crystal; symmetry; case; theory; remark; result
BaAl₂Te₄ (barium aluminum telluride); P4/nbm, tetragonal; Te antisite on the Al site, site 2d at 0.75 0.25 0.5, in the growth that favours it most; r²SCAN+rVV10 with HSE06 band edges; -; "formation energy with Fermi level at valence band top (charge +3) 1.25 eV; formation energy with Fermi level at valence band top (charge +2) 0.48 eV; formation energy with Fermi level at valence band top (charge +1) 0.54 eV; formation energy with Fermi level at valence band top (charge 0) 1.67 eV; formation energy with Fermi level at valence band top (charge -1) 3.24 eV; formation energy with Fermi level at valence band top (charge -2) 5.19 eV"
BaSrO2; R-3m; K on Ba's site, in the growth that favours it most; r²SCAN with HSE06 band edges; further charges may be stable; formation energy with Fermi level at valence band top (charge +1) 1.12 eV
X1-Y₂SiO₅; -; N-on-O substitution, site 4e at 0.29 0.07 0.34, in the growth that favours it most; r²SCAN with HSE06 band edges; -; "formation energy with Fermi level at valence band top (charge +3) -1.85 eV; formation energy with Fermi level at valence band top (charge 0) 2.42 eV; formation energy with Fermi level at valence band top (charge -1) 4.63 eV"
zinc-blende InP; F-43m, cubic; Te-on-P substitution, in the growth that favours it most; r²SCAN+rVV10 with HSE06 band edges; further charges may be stable; "formation energy with Fermi level at valence band top (charge +1) -0.57 eV; formation energy with Fermi level at valence band top (charge 0) 0.84 eV"
Cu₂HgGeSe₂S₂; C2, monoclinic; F-on-S substitution, in the growth that favours it most; r²SCAN with HSE06 band edges; -; "formation energy with Fermi level at valence band top (charge +1) 0.42 eV; formation energy with Fermi level at valence band top (charge 0) 1.18 eV; formation energy with Fermi level at valence band top (charge -1) 1.93 eV; formation energy with Fermi level at valence band top (charge -2) 3.42 eV"
SrSnTeO₆; P312, trigonal; F-on-O substitution, in the growth that favours it most; r²SCAN with HSE06 band edges; -; "formation energy with Fermi level at valence band top (charge +1) -1.70 eV; formation energy with Fermi level at valence band top (charge 0) 1.79 eV; formation energy with Fermi level at valence band top (charge -1) 5.37 eV"
zinc-blende InAs; F-43m, cubic; H interstitial, in the growth that favours it most; r²SCAN+rVV10 with HSE06 band edges; -; "formation energy with Fermi level at valence band top (charge +1) 1.21 eV; formation energy with Fermi level at valence band top (charge 0) 1.63 eV"
Cs2TeI6; Fm-3m; interstitial H, in the growth that favours it most; r²SCAN+rVV10 with HSE06 band edges; further charges may be stable; "formation energy with Fermi level at valence band top (charge +1) 0.68 eV; formation energy with Fermi level at valence band top (charge 0) 1.69 eV; formation energy with Fermi level at valence band top (charge -1) 3.70 eV"